Calculated properties

Crystal	Symmetry	Method	Result
KPb₂YBr₈	P2/m	r2SCAN+rVV10	electron density of states mass 1.1 m_e; effective density of conduction states at 300 K 3.1e+19 per cm³; distance to the next conduction band 0.13 eV; hole mass 1.6 m_e; hole density of states mass 2.5 m_e; effective density of valence states at 300 K 9.7e+19 per cm³
ScSnTe₃	P-31m	r2SCAN+D3(BJ)	volume 33.4 Å³/atom